Simulation summary

LiMo4B4 (P-4m2) / r²SCAN+rVV10 / volume of the unit cell 195.3 Å³ / number of formula units Z 2
Zn2MoO4(SeO3) (P21) / RPBE (remark: it relaxed far from the starting structure) / volume of the unit cell (Z = 2) 416.0 Å³
Ge (I4/mmm) / PET-OMAD-S (machine-learned potential) / volume of the unit cell (8 atoms) 193.8 Å³
NaOH·H2O (C2/m) / r²SCAN+rVV10 / volume of the unit cell 217.0 Å³ / number of formula units Z 4
CaIn2OS3 (Cm) / PBEsol / volume of the unit cell (14 atoms) 291.6 Å³
As2O3 (Fdd2) / r²SCAN+rVV10 / volume of the unit cell 1274 Å³ / number of atoms in the cell 80
NaO3Os (Pnma) / r²SCAN+D3 / volume of the unit cell (Z = 4) 214.0 Å³
tetragonal CsPb2Br5 (I4/mcm) / r²SCAN+rVV10, at 300 K with vibrations / volume of the unit cell 1109 Å³ / number of atoms in the cell 32